Li₃PSe₄ (I4̄2m, tetragonal) by r²SCAN => conventional cell volume (Z = 2) 368.4 Å³, volume per atom 23.02 Å³